PET-OMat-S (machine-learned potential) gives rhombohedral InAuSb2 in R3m a unit cell volume (hexagonal axes, Z = 3) of 395.4 Å³.
r2SCAN+SOC predicts that tetragonal Zr3ScAg4 in I4mm has a conventional cell volume of 319.2 Å³, a number of formula units Z of 2 and a volume per atom of 19.95 Å³.
r2SCAN predicts that TiGeO4 in I41/a has a unit cell volume of 227.8 Å³ and a number of formula units Z of 4.
r2SCAN predicts that hexagonal Fe3Ir in P63/mmc has a unit-cell volume of 100.5 Å³ and a number of formula units Z of 2.
r2SCAN+rVV10 predicts that tetragonal MgInSbTe in P42/m has a cell volume V (Z = 4) of 568.3 Å³.
MACE-MPA-0 (machine-learned potential) gives rhombohedral Ga4B3As7 in R3 a volume of the unit cell (hexagonal axes, Z = 3) of 799.0 Å³ and a volume per atom of 19.02 Å³.
HSE06 predicts that Rh7Zn in Fm-3m has a unit-cell volume (Z = 4) of 431.4 Å³ and a volume per atom of 13.48 Å³.
LDA predicts that tetragonal Li2AlBSe4 in I-4 has a cell volume V (16 atoms) of 314.6 Å³.